Sr3TiAl2O9 (P-3m1) by r²SCAN+D3(BJ)-ATM → density of states within about 0.4 eV of the Fermi level 0.552 states/eV per atom
Zr4Ru7Ge6 (Im-3m), neutral Ru-on-Ge antisite, 34-atom cell by HSE06 → density of states within about 0.4 eV of the Fermi level 0.219 states/eV per atom
Ta4Al2CN (P-3m1), neutral N_{i}, 32 atoms per supercell by HISS+SOC → density of states within about 0.4 eV of the Fermi level 0.208 states/eV per atom
V11Ir (Immm) by r²SCAN+rVV10 → density of states within about 0.4 eV of the Fermi level 1.186 states/eV per atom
Fe9Al2Ga (C2/m), atomic ordering with C2/m symmetry by SOGGA → density of states within about 0.4 eV of the Fermi level 1.008 states/eV per atom, spin polarisation near the Fermi level -24.07 %, largest spin moment on one atom 2.342 μB
Zr8C4N3O (R-3m), neutral Vac_{Zr} (next to 3 C and 3 N), 32 atoms per supercell by AM05 → density of states within about 0.4 eV of the Fermi level 0.239 states/eV per atom
MoIr2Co (Cmcm), neutral Co vacancy, 32-atom cell by BEEF-vdW → density of states within about 0.4 eV of the Fermi level 0.847 states/eV per atom
Hf2V3Fe (R-3m) by vdW-DF-cx → density of states within about 0.4 eV of the Fermi level 1.022 states/eV per atom
Ta4Nb3V (P4/mmm) by HSE03 → density of states within about 0.4 eV of the Fermi level 1.243 states/eV per atom
RuCoPbO6 (P312) by r2SCAN → density of states within about 0.4 eV of the Fermi level 0.380 states/eV per atom, spin polarisation near the Fermi level 56.96 %, largest spin moment on one atom 1.145 μB
MoNiB2 (P2_1/m), neutral H_{i}, 32 atoms per supercell by BEEF-vdW → density of states within about 0.4 eV of the Fermi level 0.289 states/eV per atom
HfTiCu2Ge4 (P4mm), W_{Ti}, 1 out of 4 by AM05 → density of states within about 0.4 eV of the Fermi level 0.314 states/eV per atom
Fe14CoSi (Cmmm) by vdW-DF2 → density of states within about 0.4 eV of the Fermi level 1.008 states/eV per atom, spin polarisation near the Fermi level 5.60 %, largest spin moment on one atom 2.275 μB
YSc2GaO (Cmcm) by PBEsol → density of states within about 0.4 eV of the Fermi level 0.742 states/eV per atom, shear modulus (Hill average) 63.40 GPa, Young's modulus (Hill average) 155.8 GPa, highest zone-centre vibration of the computed cell 416.0 cm⁻¹, energy of mixing from Y3GaO and Sc3GaO in the Cmcm structure 38.64 meV/atom, Poisson's ratio (Hill average) 0.229
VHfTaC3 (P-3m1) by LDA → density of states within about 0.4 eV of the Fermi level 0.344 states/eV per atom
Ca10CuAg (I4/mmm), +1.2% biaxial strain in the (110) plane by HSE06 → density of states within about 0.4 eV of the Fermi level 0.827 states/eV per atom, energy relative to the unstrained cell 1.648 meV/atom, mean in-plane stress, positive in tension 0.531 GPa
Bi3S4 (R-3m), P_{S} (3-fold site), 1 out of 16 by v2-sregTM → density of states within about 0.4 eV of the Fermi level 0.299 states/eV per atom
HfTi2Cu4Si4 (Imm2), -1% biaxial strain in the (010) plane by r2SCAN → density of states within about 0.4 eV of the Fermi level 0.488 states/eV per atom, energy relative to the unstrained cell 2.777 meV/atom, mean in-plane stress, positive in tension -2.917 GPa
Ru2Co3PtAl6 (P4/mmm) by r2SCAN → density of states within about 0.4 eV of the Fermi level 0.431 states/eV per atom, spin polarisation near the Fermi level 9.03 %, shear modulus (Hill average) 113.7 GPa, Young's modulus (Hill average) 286.5 GPa, elastic constant C11 306.2 GPa, elastic constant C12 142.6 GPa
RhNi3Al4 (P4/mmm), Cu substituting for Ni (site 1 of 2), 1 in 12 by optB88-vdW → density of states within about 0.4 eV of the Fermi level 0.440 states/eV per atom
Zr4InSiC2 (P-6m2), neutral C interstitial, 32-atom cell by rev-vdW-DF2 → density of states within about 0.4 eV of the Fermi level 0.348 states/eV per atom
Ir6SnGe (P4_2/mcm) by LDA → density of states within about 0.4 eV of the Fermi level 0.715 states/eV per atom
La4Cu6ZnCdSn8 (I-42m) by MS2 → density of states within about 0.4 eV of the Fermi level 0.289 states/eV per atom, energy of mixing from La2Cu3ZnSn4 and La2Cu3CdSn4 in the P-4m2 structure 0.914 meV/atom
FeZnAl (Fmm2) by LDA → density of states within about 0.4 eV of the Fermi level 0.803 states/eV per atom, spin polarisation near the Fermi level -34.42 %, largest spin moment on one atom 0.414 μB
W3Mo3RuIr (R3) by AM05 → density of states within about 0.4 eV of the Fermi level 1.022 states/eV per atom
La4Tl3 (R-3) by HISS → density of states within about 0.4 eV of the Fermi level 0.805 states/eV per atom
ZrTiMo2Mg2C2 (P3m1), 2 + 2 superlattice by HSE12 → density of states within about 0.4 eV of the Fermi level 0.462 states/eV per atom
Ni2ZrGe2 (I4/mmm) by r²SCAN+rVV10+SOC → density of states within about 0.4 eV of the Fermi level 0.629 states/eV per atom
Ba2Au3Si (Pmm2) by PBEsol → density of states within about 0.4 eV of the Fermi level 0.560 states/eV per atom
RhCu2 (P-3m1), Fe_{Rh}, 1 out of 9 by rev-vdW-DF2 → density of states within about 0.4 eV of the Fermi level 0.738 states/eV per atom, largest spin moment on one atom 2.669 μB
La2Ni3ZnSi4 (P-4m2) by optB88-vdW → density of states within about 0.4 eV of the Fermi level 0.444 states/eV per atom
CsBiN (C2/m) by PBEsol → density of states within about 0.4 eV of the Fermi level 0.575 states/eV per atom